## Ge₂HfN₈Si₂Zr (Pm)
GGA-PBE results
cell volume: 188.2 Å³
number of formula units Z: 1